Ac2Pu2O7 [Fd-3m, cubic] was studied in r²SCAN, where its calculated band gap E_g equals 0.98 eV.

Within r²SCAN, Dy3ReO7 [C222_1, orthorhombic] (remark: 4f moments left out) is found to have a logarithmic volume derivative of the magnetic moment of 0.14 and a K of 156 GPa.

Within r²SCAN, CaScPt2Ga2 [P-3m1, trigonal] is found to have a ρ × λ parallel to the c axis of 19.63 10⁻¹⁶ Ω m².

Within PET-OMat-S (machine-learned potential), Nb6MoRu [Pmmm] is found to have a relative energy E_rel (reference: I4/mmm ordering) of 2.787 meV atom⁻¹.

Ca2RhPd3Ga4 [P-4m2, tetragonal] was studied in r²SCAN, where its imaginary dielectric function ε_2 (interband only) at 0.5 eV equals 97, its imaginary dielectric function ε_2 (interband only) at 0.75 eV equals 70, its imaginary dielectric function ε_2 (interband only) at 1 eV equals 37, its imaginary dielectric function ε_2 (interband only) at 1.25 eV equals 31, its imaginary dielectric function ε_2 (interband only) at 1.5 eV equals 22 and its imaginary dielectric function ε_2 (interband only) at 2 eV equals 14.

Within r2SCAN+SOC, p-type transport in orthorhombic bismuth metasilicate [Cmc2_1, orthorhombic] is found to have a Seebeck coefficient (1e+18 cm⁻³ doping, 300 K) of 586 μV/K, a Seebeck coefficient (1e+19 cm⁻³ doping, 300 K) of 388 μV/K, a Seebeck coefficient (1e+20 cm⁻³ doping, 300 K) of 200 μV/K and a Seebeck coefficient (1e+21 cm⁻³ doping, 300 K) of 71 μV/K.

BaTe3O7 [P21/c] was studied in r2SCAN shifted to the HSE06 gap, where its absorption threshold for vertical transitions at α = 1 μm⁻¹ equals 4.45 eV, its calculated E_onset − E_g equals 0.03 eV, its absorption threshold for vertical transitions at α = 10 μm⁻¹ equals 4.80 eV, its coefficient of direct absorption for 589 nm light equals 0.00 per μm and its ideal solar cell efficiency for a 0.5 μm thick absorber with direct absorption only equals 0.0 %.

cubic antiperovskite trisodium oxybromide was studied in HSE06, where its calculated minimum direct band gap equals 3.38 eV.

CaTi2SnO6 [Pmn2_1, orthorhombic] was studied in r²SCAN, where its calculated band gap E_g equals 1.32 eV.

Within r²SCAN, CaPd2Ag4 [I4/mmm, tetragonal] is found to have a B_0 of 100 GPa.

Within r²SCAN, Mg2NiAg [P4/mmm, tetragonal] is found to have an unscreened intraband plasma energy of 6.53 eV, a lowest bare plasma energy over all polarisations of 6.46 eV, a lowest volume plasmon energy E_p of 10.49 eV, a plasmonic quality factor −ε_1/ε_2 at 633 nm of 0.54, a solar-weighted absorptance of an optically thick sample of 26 % and a VLT (10 nm film) of 28 %.

fcc Pt(100) on top of monoclinic ZrSe3(001) was studied in r2SCAN+rVV10 (remark: this method failed a lab check: work of separation), where its work per unit area to separate the interface into two free surfaces equals 1.69 J m⁻².

ordered Mg0.5Zn0.5Se [P-4m2, tetragonal] (SL with (m, n) = (1, 1)) was studied in PBEsol, where its isotropic average of the lattice thermal conductivity tensor at room temperature equals 12.64 W/(m K), its lattice thermal conductivity perpendicular to the c axis at room temperature equals 13.48 W/(m K), its c-axis lattice thermal conductivity at room temperature equals 10.98 W/(m K) and its directionally averaged lattice thermal conductivity at room temperature without isotope scattering equals 13.26 W/(m K).

Within r²SCAN, a (001) slab of Sc5AsSe4 [Immm, orthorhombic] (terminated by a half layer of ScSe over Se) is found to have a work function Φ of 2.76 eV.

Within r²SCAN, Ca2Rh4ZnSn3 [P-4m2] is found to have an imaginary dielectric function ε_2 (interband only) at 3 eV of 8.2 and an imaginary dielectric function ε_2 (interband only) at 5 eV of 4.9.

YScPt2 [P4/mmm, tetragonal] was studied in r²SCAN, where its Y 4d PDOS at E_F (states/eV/Y atom) equals 0.50, its Sc 3d PDOS at E_F (states/eV/Sc atom) equals 0.55 and its Pt 5d PDOS at E_F (states/eV/Pt atom) equals 0.21.

Within r²SCAN, TiCuGeSi [P4/nmm, tetragonal] is found to have a d_NN(Cu–Ge) of 2.46 Å, a minimum Si–Si interatomic distance of 2.55 Å and a d_NN(Ti–Ge) of 2.65 Å.

TaZrTi2O8 [P422, tetragonal] was studied in PBEsol, where its density of electronic states g(E) within roughly 0.4 eV on either side of the Fermi level equals 0.419 states/eV per atom, its spin polarisation in the vicinity of the Fermi level equals 58.89 % and its largest single-site spin moment (m_max) equals 0.395 μ_B.

Sc4NiPd2Ag [R-3m, rhombohedral] was studied in r²SCAN, where its perceptual lightness L* equals 69, its CIELAB red-green coordinate a* equals 6, its colour coordinate b* equals 14 and its CIE 1976 a,b chroma equals 15.

Within PBEsol, B3 zinc(II) oxide (uniaxial [001] strain of +2.4%) is found to have an elastic strain energy of 1.173 meV atom⁻¹ and a uniaxial stress σ (positive in tension) of 1.436 GPa.

Zr7O8N4 [P1, triclinic] was studied in r²SCAN, where its elastic modulus c44 equals 94.3 GPa, its elastic modulus c55 equals 105 GPa, its elastic modulus c66 equals 103 GPa, its elastic modulus c14 equals -10.5 GPa, its elastic modulus c15 equals 11.4 GPa and its elastic modulus c16 equals -10.3 GPa.

An arsenic-for-sulfur substitution (AsS) in Ge2P2S6 [Pc, monoclinic] (lattice site 2a (0.2 0.07 0.34), growth environment most favourable for its incorporation) was studied in r2SCAN+rVV10 with HSE06 band edges, where its defect formation enthalpy with the Fermi energy at midgap equals 0.69 eV.

Al on Hf's site next to La on Hf's site in HfZrO4 [Pc] (an ordered alloy) was studied in r²SCAN (remark: the host may rearrange around Al_Hf–La_Hf(0)), where its (0/2-) defect level above the top of the valence band equals 0.78 eV.

A 2D sheet of NpO2F2 (neptunyl(VI) fluoride) was studied in HSE06, where its calculated band gap E_g equals 3.56 eV.